First-principles data

r²SCAN run on CoNb₂B₂ [P4/mbm] finished: volume = 11.3 Å³/atom
r²SCAN+rVV10+SOC run on SnPbNa₂Cl₆ [R3] finished: volume = 27.7 Å³/atom
r²SCAN run on SnZnLi₂F₆ [R3] finished: volume = 11.5 Å³/atom
r²SCAN+rVV10 run on AuBa₆N₂ [C2/m] finished: volume = 38.8 Å³/atom